When ferroelectric lithium niobate is calculated with r2SCAN+rVV10, the net magnetic moment μ is 0.00 μB per atom.

We ran HSE06 on MgBe2N2 (P-3m1) and found that its net magnetic moment μ is 0.00 μB per atom.

When K2Cd(N3)4 (C2/m) is calculated with r2SCAN, the net magnetic moment μ is 0.00 μB per atom.

We ran r2SCAN on Li2HgGeO4 (I-42m) and found that its net magnetic moment μ is 0.00 μB per atom.

When TlSn2IrS6 (C2/m) is calculated with r2SCAN+rVV10, the net magnetic moment μ is 0.00 μB per atom.

We ran r2SCAN on HfZrPdH2 (I4mm) and found that its net magnetic moment μ is 0.00 μB per atom.

When LiInSi2As4 (I-4) is calculated with r2SCAN+rVV10, the net magnetic moment μ is 0.00 μB per atom.

When LaSBr (P21/c) is calculated with r2SCAN, the net magnetic moment μ is 0.00 μB per atom.

We ran r2SCAN on AlSb3O3F6 (R-3) and found that its net magnetic moment μ is 0.00 μB per atom.

Experiment gives Fe0.5Ni0.5 (alloy, Fm-3m) a saturation moment per atom of 1.56 μB (single crystal, 300 K, disordered, volume magnetization). When tetrataenite (NiFe) is calculated with LDA, the net magnetic moment μ is 1.59 μB per atom.

When Th2PtGe2 (P6_3mc) is calculated with r2SCAN, the net magnetic moment μ is 0.00 μB per atom.

When ZnBe2N2 (R-3m) is calculated with r2SCAN, the net magnetic moment μ is 0.00 μB per atom.

We ran r2SCAN on K2PdAs2 (Cmcm) and found that its net magnetic moment μ is 0.00 μB per atom.

We ran r2SCAN+U on Rb6Ni5Mn6O23 (P1) and found that its net magnetic moment μ is 0.00 μB per atom.

When LiCuFeF6 (P42nm) is calculated with r2SCAN+U, the net magnetic moment μ is 0.00 μB per atom.

We ran r2SCAN on PbTh2ON (I-4m2) and found that its net magnetic moment μ is 0.00 μB per atom.

We ran r2SCAN on V2MoO6 (C2/m) and found that its net magnetic moment μ is 0.44 μB per atom.

When HgBrF (Pnma) is calculated with HSEsol, the net magnetic moment μ is 0.00 μB per atom.

When K2IrClF5 (Cmcm) is calculated with r2SCAN, the net magnetic moment μ is 0.00 μB per atom.

We ran r2SCAN+U on NaCo2OsO6 (Fdd2) and found that its net magnetic moment μ is 0.10 μB per atom.

We ran r2SCAN on Mn2Al (I4/mmm) and found that its net magnetic moment μ is 0.00 μB per atom.

When stannous fluoride (Fdd2) is calculated with HSE06+D3, the net magnetic moment μ is 0.00 μB per atom.

We ran r2SCAN on HgTa2O6 (P-31m) and found that its net magnetic moment μ is 0.00 μB per atom.

When Tl2CdGeTe4 (I-42m) is calculated with r2SCAN+rVV10, the net magnetic moment μ is 0.00 μB per atom.

We ran r2SCAN on Sr2Sc2B2O5(BO3)2 (P-1) and found that its net magnetic moment μ is 0.00 μB per atom.

We ran r2SCAN+rVV10 on Rb2MgCdI6 (Fm-3m) and found that its net magnetic moment μ is 0.00 μB per atom.

When CsMnAs (P4/nmm) is calculated with r2SCAN+rVV10, the net magnetic moment μ is 0.00 μB per atom.

When K3NaRu2O8 (P-3m1) is calculated with r2SCAN, the net magnetic moment μ is 0.00 μB per atom.

When potassium tetrachlorocobaltate (P2_1/m) is calculated with r2SCAN, the net magnetic moment μ is 0.00 μB per atom.

When Na5B3O6(C2O4) (P-1) is calculated with r2SCAN, the net magnetic moment μ is 0.00 μB per atom.

We ran PBE on α-copper(I) tetrabromoaluminate and found that its net magnetic moment μ is 0.00 μB per atom.

We ran r2SCAN on Y2PtSe2 (P-3m1) and found that its net magnetic moment μ is 0.00 μB per atom.